La2AgN in Cmcm was studied in r2SCAN meta-GGA, where its hull distance equals 21 meV atom⁻¹, its cohesive energy equals 4.76 eV atom⁻¹, its DOS(EF) equals 0.68 per eV per atom, its unrenormalized Sommerfeld coefficient γ0 equals 6.40 mJ/(mol K²) and its mass per unit volume equals 7.28 g/cm^3.
Within r2SCAN meta-GGA, VPd2 in Immm is found to have a hull distance of 0.0 meV atom⁻¹, a cohesive energy of 4.60 eV atom⁻¹, a DOS(EF) of 0.63 per eV per atom, an unrenormalized Sommerfeld coefficient γ0 of 4.44 mJ/(mol K²) and a mass per unit volume of 10.12 g/cm^3.
Within r2SCAN meta-GGA, LaNiGa3 in I4mm is found to have a hull distance of 0.0 meV atom⁻¹, a cohesive energy of 4.09 eV atom⁻¹, a DOS(EF) of 0.46 per eV per atom, an unrenormalized Sommerfeld coefficient γ0 of 5.45 mJ/(mol K²) and a mass per unit volume of 7.21 g/cm^3.
Nb12PtGa3 in Pmmm was studied in r2SCAN meta-GGA, where its hull distance equals 29 meV atom⁻¹, its cohesive energy equals 6.02 eV atom⁻¹, its DOS(EF) equals 1.14 per eV per atom, its unrenormalized Sommerfeld coefficient γ0 equals 43.2 mJ/(mol K²), its mass per unit volume equals 9.16 g/cm^3 and its ΔEf with SOC equals -0.311 eV atom⁻¹.
Within r2SCAN meta-GGA, ZrTi2Ni3PdAs4 in Pm is found to have a hull distance of 49 meV atom⁻¹, a cohesive energy of 4.82 eV atom⁻¹, a DOS(EF) of 0.19 per eV per atom, an unrenormalized Sommerfeld coefficient γ0 of 5.0 mJ/(mol K²) and a mass per unit volume of 7.40 g/cm^3.
Within r2SCAN meta-GGA, Pt8Ge2B in C2/m is found to have a hull distance of 92 meV atom⁻¹, a cohesive energy of 5.63 eV atom⁻¹, a DOS(EF) of 0.35 per eV per atom, an unrenormalized Sommerfeld coefficient γ0 of 9.0 mJ/(mol K²), a mass per unit volume of 17.07 g/cm^3 and a ΔEf with SOC of -0.186 eV atom⁻¹.
Within r²SCAN+rVV10, CeS4Cl4 in P-1 is found to have a hull distance of 109 meV atom⁻¹, a cohesive energy of 3.61 eV atom⁻¹, a DOS(EF) of 0.36 per eV per atom, an unrenormalized Sommerfeld coefficient γ0 of 7.74 mJ/(mol K²) and a mass per unit volume of 2.81 g/cm^3.
Ag3GeI2F6 in C2/m was studied in r2SCAN meta-GGA, where its hull distance equals 27 meV atom⁻¹, its cohesive energy equals 3.25 eV atom⁻¹, its DOS(EF) equals 0.47 per eV per atom, its unrenormalized Sommerfeld coefficient γ0 equals 13.3 mJ/(mol K²), its mass per unit volume equals 5.62 g/cm^3 and its ΔEf with SOC equals -1.563 eV atom⁻¹.